formula & space group & functional & result \\
\hline
Sr$_{2}$ZnIn$_{2}$ & Amm2 & r2SCAN meta-GGA & interband imaginary permittivity ε″ at 3 eV 8.6; interband imaginary permittivity ε″ at 5 eV 3.8 \\
La$_{3}$NiIn$_{5}$ & P$\bar{6}$2m & r2SCAN meta-GGA & interband imaginary permittivity ε″ at 0.5 eV 34; interband imaginary permittivity ε″ at 0.75 eV 31; interband imaginary permittivity ε″ at 1 eV 40; interband imaginary permittivity ε″ at 1.25 eV 33; interband imaginary permittivity ε″ at 1.5 eV 29; interband imaginary permittivity ε″ at 2 eV 26 \\
Ca$_{2}$Pd$_{4}$Sn$_{3}$Bi & P$\bar{4}$m2 & r2SCAN meta-GGA & interband imaginary permittivity ε″ at 3 eV 6.0; interband imaginary permittivity ε″ at 5 eV 6.9 \\
HfTi$_{2}$NiCu$_{2}$Al$_{3}$ & Amm2 & r2SCAN meta-GGA & interband imaginary permittivity ε″ at 0.5 eV 49; interband imaginary permittivity ε″ at 0.75 eV 60; interband imaginary permittivity ε″ at 1 eV 46; interband imaginary permittivity ε″ at 1.25 eV 31; interband imaginary permittivity ε″ at 1.5 eV 28; interband imaginary permittivity ε″ at 2 eV 22 \\
FeNi$_{2}$Zn & I4/mmm & r2SCAN meta-GGA & interband imaginary permittivity ε″ at 3 eV 12; interband imaginary permittivity ε″ at 5 eV 6.3 \\
MgRh$_{2}$Ir & Cmmm & r2SCAN meta-GGA & interband imaginary permittivity ε″ at 3 eV 11; interband imaginary permittivity ε″ at 5 eV 6.0 \\
TaNbVRu & F$\bar{4}$3m & r2SCAN meta-GGA & interband imaginary permittivity ε″ at 3 eV 22; interband imaginary permittivity ε″ at 5 eV 16 \\
Nb$_{6}$Zn$_{6}$N & Fd$\bar{3}$m & r2SCAN meta-GGA & interband imaginary permittivity ε″ at 3 eV 20; interband imaginary permittivity ε″ at 5 eV 9.6 \\
Zr4AuGe & P4/mcc & r2SCAN meta-GGA & interband imaginary permittivity ε″ at 3 eV 11; interband imaginary permittivity ε″ at 5 eV 8.5 \\
CuNiO$_{2}$ & P6$_{3}$/mmc & r²SCAN+U & interband imaginary permittivity ε″ at 0.5 eV 26; interband imaginary permittivity ε″ at 0.75 eV 4.9; interband imaginary permittivity ε″ at 1 eV 4.2; interband imaginary permittivity ε″ at 1.25 eV 5.2; interband imaginary permittivity ε″ at 1.5 eV 4.0; interband imaginary permittivity ε″ at 2 eV 4.6 \\
Ba$_{2}$Au$_{3}$Zn & Fmmm & r2SCAN meta-GGA & interband imaginary permittivity ε″ at 0.5 eV 25; interband imaginary permittivity ε″ at 0.75 eV 16; interband imaginary permittivity ε″ at 1 eV 15; interband imaginary permittivity ε″ at 1.25 eV 17; interband imaginary permittivity ε″ at 1.5 eV 14; interband imaginary permittivity ε″ at 2 eV 14 \\
Y$_{2}$NiPtSi$_{4}$ & Amm2 & r2SCAN meta-GGA & interband imaginary permittivity ε″ at 3 eV 14; interband imaginary permittivity ε″ at 5 eV 8.5 \\
SrPd4In2Ga & R-3m & r2SCAN meta-GGA & interband imaginary permittivity ε″ at 0.5 eV 59; interband imaginary permittivity ε″ at 0.75 eV 22; interband imaginary permittivity ε″ at 1 eV 20; interband imaginary permittivity ε″ at 1.25 eV 15; interband imaginary permittivity ε″ at 1.5 eV 11; interband imaginary permittivity ε″ at 2 eV 9.2 \\
Pd9PtBi2 & P4/mmm & r2SCAN meta-GGA & interband imaginary permittivity ε″ at 0.5 eV 117; interband imaginary permittivity ε″ at 0.75 eV 73; interband imaginary permittivity ε″ at 1 eV 63; interband imaginary permittivity ε″ at 1.25 eV 50; interband imaginary permittivity ε″ at 1.5 eV 35; interband imaginary permittivity ε″ at 2 eV 28 \\
SrLaGa$_{4}$ & Immm & r2SCAN meta-GGA & interband imaginary permittivity ε″ at 3 eV 13; interband imaginary permittivity ε″ at 5 eV 7.7 \\
SrFe$_{4}$P$_{12}$ skutterudite & - & r2SCAN meta-GGA & interband imaginary permittivity ε″ at 3 eV 17; interband imaginary permittivity ε″ at 5 eV 18 \\